First-principles data

## AuBiOTe in Cmme
MACE-MPA-0 (machine-learned potential) results
volume of the unit cell (Z = 4): 355.8 Å³

## WTiS2Se2 in P-6m2
DFT-LDA results
volume of the unit cell: 110.7 Å³
number of formula units Z: 1

## Hf2ZrN4 in Pnma
r2SCAN+rVV10 results
volume of the unit cell (28 atoms): 339.9 Å³

## TiSi2C3 in P3m1
GGA-PBEsol results
volume of the unit cell: 67.01 Å³
number of formula units Z: 1

## ordered SrSn0.75Si0.25 in Pmm2
DFT-LDA results
volume of the unit cell: 247.8 Å³
number of atoms in the cell: 8

## MgZnO2 in Pna21
r2SCAN+rVV10 results
volume of the unit cell: 187.5 Å³
number of formula units Z: 4
volume per atom: 11.72 Å³

## Ca2PdCu3Sb4 in P-4m2
r²SCAN results
volume of the unit cell: 218.0 Å³
number of formula units Z: 1
volume per atom: 21.80 Å³

## BaAu3Ga2 in P6/mmm
r²SCAN results
volume of the unit cell: 130.6 Å³
number of atoms in the cell: 6
volume per atom: 21.76 Å³

## RbCuIrBr6 in C2
r2SCAN+rVV10 results
volume of the unit cell (Z = 2): 565.2 Å³

## α-Ga
r²SCAN results
volume of the unit cell (8 atoms): 153.7 Å³

## NbAuAl in P63/mmc
r²SCAN results
volume of the unit cell (Z = 2): 100.3 Å³
volume per atom: 16.71 Å³

## ZnNiMn2F8 in Immm
GGA-PBE results
volume of the unit cell: 303.4 Å³
number of atoms in the cell: 24
volume per atom: 12.64 Å³

## Ba2Sr2Mg4Si3Ge in I4mm
r²SCAN results
volume of the unit cell: 654.8 Å³
number of formula units Z: 2

## Ba2MgSb2 in P-3m1
PET-MAD-S 1.6 (machine-learned potential) results
volume of the unit cell (5 atoms): 195.5 Å³

## YbAu2In in Fm-3m
GGA-PBE results
volume of the unit cell (Z = 4): 347.0 Å³

## CuP in Cmcm
r²SCAN results
volume of the unit cell: 119.0 Å³
number of atoms in the cell: 8

## Sc2AlN3 in I4/mmm
GGA-PBEsol results
volume of the unit cell (Z = 2): 124.6 Å³

## Mg2Mn3AlS8 in C2/m
r²SCAN results
volume of the unit cell (Z = 2): 537.9 Å³
volume per atom: 19.21 Å³

## hexagonal La2O2S in P-3m1
GGA-PBEsol results
volume of the unit cell (5 atoms): 95.96 Å³

## ordered Ge1.5Si1.5N4 in C2
SevenNet-0 (machine-learned potential) results
volume of the unit cell: 297.4 Å³
number of atoms in the cell: 28

## La3Y3Zn3AlTl2 in Imm2
HISS+SOC results
volume of the unit cell (24 atoms): 639.8 Å³

## TiW4 in P-1
HSE results
volume of the unit cell (Z = 1): 78.95 Å³

## Cd2SnGeAs4 in I-42m
HISS results
volume of the unit cell: 420.3 Å³
number of formula units Z: 2
volume per atom: 26.27 Å³

## delafossite PdCoO2 in R-3m
r2SCAN+rVV10 results
volume of the unit cell (hexagonal axes): 121.6 Å³
number of atoms in the cell: 12